## orthorhombic BaVOF4 (#43)
the RPA on the spins' coupling (on r²SCAN+U's orbitals) results
remark: too small to rank the orders
E_AFM − E_FM (RPA): 0.0 meV per magnetic atom